Computed values

B2 Mg3 Mn1 O8 (C2/m, #12) / r²SCAN+U / bulk modulus 156 GPa